DFT results

r2SCAN+rVV10, for the best-conducting or the mean polarisation gives Zr2P3S (P4mm) (wavelength: 633, thickness: 10) (remark: above a zero of ε1 at 1.19 eV that is too damped to count) an energy of the lowest plasmon for the best-conducting or the mean polarisation of 20.05 eV.
DFT-PBEsol gives a neutral vacant antimony site (Va_Sb) (site 5 of 6) in Al5GaSb6 (Pm, No. 6) (24 atoms/cell) (remark: doubtful) a net spin moment of the cell of 0.040 μB and a largest spin moment on one atom of 0.002 μB.
hybrid DFT (HSE06) gives Rb2SiS3 (C2/m, No. 12) a calculated least direct gap of 4.00 eV.
HSE (33% exact exchange) defect energies with mass action predicts that CuGaSe2 with 10^18.8 lithium dopant atoms per cubic centimetre, synthesized at 950 °C with the anion share set to 1 and the copper share to 0.5 has a log10 of the holes per cm³ of 19.82, a log10 of the compensating charge per cm³ of 19.19 and a supersaturation of -0.745 eV.
DFT-PBEsol gives cubic scandium(III) nitride a Poisson's ratio (Hill average) of 0.191, a longitudinal speed of sound in a polycrystal of 9.978 km/s, a transverse speed of sound in a polycrystal of 6.164 km/s and an elastic Debye temperature of 905.1 K. In experiments on it, the Debye temperature is 721 K.
hybrid DFT (HSE06) gives Li2SO4·H2O (P21, No. 4) a calculated least direct gap of 7.85 eV.
r2SCAN+D4, from the Fermi surface predicts that ordered Zr0.5Ti0.5Te2 (P2/m, No. 10) has a mean plasma frequency of 1.97 eV.
DFT (r2SCAN) predicts that Ta4HfC4N (I4/m, No. 87) has a density of 14.22 g/cm³, an energy above competing phases of 27 meV/atom, a cohesive energy of 8.25 eV/atom and a states at Fermi level of 0.31 per eV per atom.
DFT (r2SCAN) predicts that VCdTlO4 (Cm, No. 8) has a calculated least direct gap of 3.59 eV.
DFT (LDA) gives half-Heusler RhTiSb a hole mass (harmonic mean over directions) of 0.694 m_e, a shear modulus (Hill average) of 61.60 GPa, a Young's modulus (Hill average) of 164.5 GPa, an elastic constant C11 of 239.6 GPa and an elastic constant C12 of 130.1 GPa.
DFT (r2SCAN) gives Sc2GaN3 (Cmc21) a formation energy of -1.5 eV/atom.
rev-vdW-DF2 predicts that BiNaO2 (Pm, No. 6) has a calculated band gap of 0.2 eV.
PET-OMat-S (machine-learned potential) predicts that Fe6SnPb2Si3 (P3m1) has a volume of 16 Å³/atom.
r2SCAN+U gives Ni5F12 (P2/m, No. 10) a density of 4.47 g/cm³.
DFT (r2SCAN) gives Ba3Sr2Ge3 (Cmcm) a formation energy of -0.5 eV/atom.
r2SCAN+rVV10 predicts that Ti2GaH (I4/mcm) has a formation energy of -0.6 eV/atom.
DFT (r2SCAN) gives NaBiF4 (P-6) a volume of 13 Å³/atom.
DFT-PBEsol gives TaTiSr2O6 (I4/m, No. 87) a rise of pressure for each kelvin at fixed volume and 300 K by PBEsol of 5.24 MPa/K and a mismatch of the mean linear thermal expansion from 300 to 1000 K with 11 × 10⁻⁶/K by PBEsol of 0.4 10⁻⁶/K.
AM05 gives Ti2CAs (R-3m) a formation energy of -0.9 eV/atom.
r2SCAN+rVV10 gives YOS (P-3m1, No. 164) a calculated band gap of 1.1 eV.
DFT (r2SCAN) predicts that BiF3 (bismuth(III) fluoride) (P63/mmc, No. 194) has a formation energy of -2.6 eV/atom. Experiment gives BiF3 (cubic, Fm-3m) a formation enthalpy of -910.4 kJ/mol (298 K).
DFT (r2SCAN) gives Ti3MgN4 (Pm-3m, No. 221) a ratio of the second-greatest to the greatest of the three principal plasma energies of 1, a mean ε2 of the transitions between bands from 800 to 2500 nm of 4.2, a mean absorption of a small sphere in water from 700 to 1350 nm of 21.2 μm² per μm³ and a mean absorption of a small sphere in water from 400 to 700 nm of 13.1 μm² per μm³.
PBE0@PBE gives cubic dilithium sulfide a calculated smallest direct gap of 6.092 eV.
DFT-PBEsol predicts that TiGe (P-3m1, No. 164) has a formation energy of 0.0 eV/atom.